Simulation summary

Crystal	Symmetry	Functional	Wavelength at the reflectance minimum [nm]	Reflectivity at the dip wavelength [%]
NbReSi	P-62m	DFT-r2SCAN	740	46
Zr6In2ON	I4/mmm	DFT-r2SCAN	690	43
Sc2ZnSn	P4/mmm	DFT-r2SCAN	600	42
La2NiSb4	P-4m2	r2SCAN+rVV10	460	36